First-principles data

Compound  Symmetry  Functional  Result
MoV2W  Fm-3m  PBEsol  unit cell volume (16 atoms) 225.3 Å³
AlBCo  Cmcm  r2SCAN  cell volume V (Z = 4) 120.8 Å³
zircon-type O4ScV  -  r2SCAN+D3(BJ)-ATM  cell volume V (24 atoms) 279.5 Å³
Cd3S4Zn  P-43m  MACE-MPA-0 (machine-learned potential)  unit cell volume 196.9 Å³; number of formula units Z 1; volume per atom 24.61 Å³
PW  I41md  PET-OMAD-S (machine-learned potential)  cell volume V 114.3 Å³; number of formula units Z 4
CoPtNi6  P4/mmm  MACE-MPA-0 (machine-learned potential)  volume of the conventional unit cell (8 atoms) 92.92 Å³
CdF4Rb2  I4/mmm  r2SCAN+D3(BJ)-ATM  cell volume V 267.6 Å³; number of atoms in the cell 14
O4TiZr  P-4m2  MACE-MPA-0 (machine-learned potential)  unit cell volume 66.38 Å³; number of atoms in the cell 6
D022 NbAl3  I4/mmm  PET-OMAD-S (machine-learned potential)  volume of the unit cell 125.2 Å³; number of atoms in the cell 8
BiCs2I6Li  P4/mmm  PBEsol  unit cell volume (10 atoms) 442.2 Å³; volume per atom 44.22 Å³
tetragonal BFe2  I4/mcm  vdW-DF-cx  cell volume 104.9 Å³; number of atoms in the cell 12
Br3Cs8I3O  R-3m  r2SCAN+rVV10  conventional cell volume (hexagonal axes) 2360 Å³; number of atoms in the cell 45
SmNiGa4  Cmcm  PBE  cell volume 425.3 Å³; number of atoms in the cell 24
CSi3  P-3m1  LDA  volume of the conventional unit cell 114.7 Å³; number of formula units Z 2; volume per atom 14.33 Å³
Cu3InO2  Cmme  MACE-MPA-0 (machine-learned potential)  volume of the unit cell (24 atoms) 378.6 Å³
In3S4  Fd-3m  PBEsol  unit cell volume (56 atoms) 1328 Å³; volume per atom 23.71 Å³